Formula	Space group	Functional	Total spin moment [μB per formula unit]
Li2ThCl6 (lithium thorium chloride)	No. 162	r²SCAN+U	0.00
intermetallic Li5Ba3Zn4	No. 156	DFT-r2SCAN	0.14